When Bi2Te2Se(0001) with an ErMg(110) overlayer is calculated with r2SCAN+rVV10, the shortest film–substrate distance is 2.68 Å. We ran DFT-r2SCAN on the (201) surface plane of MnS2Se2TiV in Cm (terminated by a half layer of Mn over S) and found that its mean E_surf is 0.56 J/m² and its average of the principal surface stresses (mean of both faces, tension positive) is 0.3 N/m. We ran DFT-HSE06 on Be2Cs2PbSe4 in C2/m and found that its calculated Eg^dir is 2.10 eV, its calculated E_gap with SO coupling is 1.62 eV and its calculated lowest direct energy gap with spin–orbit effects is 1.93 eV. When AgHf2Pd3Zr6 in P4/mmm is calculated with DFT-r2SCAN, the 5d-projected electron count per Hf site in the occupied bands is 2.9, the normalized first moment of the occupied Hf 5d projected density of states about EF is -1.94 eV, the 4d-projected electron count per Zr site in the occupied bands is 3.1, the normalized first moment of the occupied Zr 4d projected density of states about EF is -1.63 eV, the 4d-projected electron count per Pd site in the occupied bands is 9.2 and the normalized first moment of the occupied Pd 4d projected density of states about EF is -3.89 eV. We ran r2SCAN with HSE06 band edges on interstitial H in MgF2 in Pbcn (in the growth that favours it most) and found that its midgap formation energy is 1.49 eV. When the (010) surface of Pd3Te2 in Ibam (21.9 Å film) is calculated with DFT-HSE06, the average DOS within approximately ±0.2 eV of the Fermi level is 0.481 states/eV per atom. When CaO2(001) with a hexagonal Co(10-11) overlayer is calculated with r2SCAN+rVV10, the shortest film–substrate distance is 1.83 Å and the potential step due to the interface dipole is -0.65 eV. We ran r2SCAN+rVV10 on B5AsN4 in P-3m1 and found that its density is 2.94 g/cm3, its energy relative to competing phases is 353 meV per atom, its E_coh is 6.17 eV atom⁻¹ and its electronic DOS g(EF) is 0.11 per eV per atom. When CaNSr in P2_1/m is calculated with r2SCAN+rVV10, the stiffness matrix element C46 is -1.2 GPa. We ran r2SCAN+rVV10 on In4LaS8Sn in R3m and found that its reflectance at 450 nm is 25 %, its reflectance at 550 nm is 24 %, its reflectance at 633 nm is 26 % and its reflectance at 650 nm is 26 %. We ran DFT-r2SCAN on Al2TiZn in P4/mmm and found that its 3d-projected electron count per Ti site in the occupied bands is 3.3, its normalized first moment of the occupied Ti 3d projected density of states about EF is -1.83 eV, its 3d-projected electron count per Zn site in the occupied bands is 9.9, its normalized first moment of the occupied Zn 3d projected density of states about EF is -7.82 eV, its 3p-projected electron count per Al site in the occupied bands is 2.5 and its normalized first moment of the occupied Al 3p projected density of states about EF is -3.86 eV. We ran r2SCAN+rVV10 on GdKSe2 in R-3m and found that its net spin moment is 0.00 μ_B/atom.